Calculations on the (100) facet of LaNi5Ge2 in Immm, no. 71 (spin-unpolarized) with r2SCAN yield a surface energy γ of 1.4 J m-2.
Calculations on Cr on In2AsP(110) with r2SCAN yield an interface energy of 1.25 J m-2.